First-principles data

1. Co4 Nb2 O9 [P-3c1]: r2SCAN+rVV10 (remark: in its own antiferromagnetic order) total magnetic moment 0.00 μB per formula unit
2. Co6 Ga1 [R-3]: DFT-r2SCAN magnetic moment per formula unit 10.30 μB
3. Rh2Au3 [I4/mmm]: DFT-HSE06 (remark: another spin order may be lower) net magnetic moment per f.u. 2.70 μB
4. Ca1 N2 Nb1 [R-3m]: DFT-r2SCAN net moment per formula unit 0.00 μB
5. O15 Ti8 [Cmm2]: DFT-r2SCAN net magnetisation 0.00 μB per formula unit
6. MgW4Pt5 [P4/m]: DFT-PBE magnetic moment 0.00 μB/formula unit
7. Fe3 Ir1 Sc2 [R-3m]: DFT-HSE06 magnetic moment 7.17 μB per formula unit
8. Ca3 Cr2 O7 [I4/mmm]: r2SCAN+rVV10 (remark: not the ground state) net magnetic moment 4.00 μB per formula unit
9. As2 Ba1 Fe2 O8 [R-3]: PBE+U (remark: another spin order may be lower) magnetic moment per formula unit 8.00 μB
10. Hf3 O8 Sn1 [P1]: PBE0 net magnetic moment 0.00 μB/formula unit
11. O2 V1 [Pnma]: DFT-PBEsol total magnetic moment 1.00 μB/formula unit
12. Ba3 Bi1 O6 [P21/c]: DFT-r2SCAN (remark: the magnetic order is undecided) net magnetic moment per f.u. 1.0 μB
13. Ge1 Ir2 O6 [P2/c]: DFT-r2SCAN net magnetisation 0.00 μB per formula unit
14. Au1 Fe1 Ga2 Rh4 [P4/mmm]: AM05 (remark: another spin order may be lower) net moment 4.69 μB/formula unit
15. Au6 Cu2 Ti1 Zr3 [I4mm]: DFT-PBEsol (remark: another spin order may be lower) total spin moment 0.70 μB per formula unit
16. TlInS2-III [P63/mmc]: DFT-r2SCAN magnetic moment per formula unit 0.00 μB
17. B2 Be1 H2 O5 [C2]: r2SCAN0 magnetic moment per formula unit 0.00 μB
18. Er1 Ge2 Mn2 [I4/mmm]: DFT-r2SCAN (remark: 4f moments left out) total spin moment per formula unit 0.00 μB
19. Al7 B1 N8 [Cm]: r2SCAN+rVV10 net magnetic moment per f.u. 0.00 μB
20. Bi6 C14 Hf18 I1 N1 [P31m]: DFT-r2SCAN total magnetic moment per formula unit 0.00 μB
21. Al1 Mn1 Ru2 [Fm-3m]: DFT-r2SCAN total spin moment per formula unit 0.00 μB
22. Be4 O7 Se1 [P63mc]: DFT-r2SCAN net magnetic moment 0.00 μB per formula unit
23. YFeO3 [Pm-3m]: DFT-PBEsol (remark: another spin order may be lower) net magnetic moment 2.63 μB/formula unit
24. Pd7 V1 [Fm-3m]: r2SCAN+rVV10 (remark: another spin order may be lower) total spin moment 1.36 μB per formula unit
25. GaAs3O9 [P21/c]: DFT-r2SCAN net magnetic moment 0.00 μB/formula unit
26. B2 CoHf [Pm-3m]: PBEsol+SOC net magnetic moment 0.72 μB/formula unit
27. Nb1 S2 Sn1 [P63/mmc]: r2SCAN+rVV10 magnetic moment 0.00 μB per formula unit
28. Al3 O6 V1 [C2]: r2SCAN+U total spin moment 0.00 μB per formula unit
29. Cl2 V1 [Pnnm]: r2SCAN+U+rVV10 magnetic moment 0.00 μB/formula unit
30. RuIr [P-6m2]: DFT-r2SCAN magnetic moment per formula unit 0.00 μB
31. BaNi2As2O8 [R-3]: TPSS total spin moment 0.00 μB per formula unit
32. MnCo3 [P4/mmm]: DFT-r2SCAN magnetic moment 8.83 μB per formula unit